Computed values

r²SCAN predicts that Sr2Ni4Ga3 (Cmce) has an enthalpy of formation of -0.2 eV/atom.